First-principles data

r²SCAN+U+rVV10 shifted to the HSE06 gap run on Tl2MnPdBr6 (space group C2/m) finished: long-wavelength index of refraction = 2.39, high-frequency dielectric constant ε∞ = 5.70, real refractive index (589 nm) = 2.71, long-wavelength birefringence = 0.352, birefringence (λ = 589 nm) = 0.650, threshold energy for direct absorption of 1 per micrometer = 1.97 eV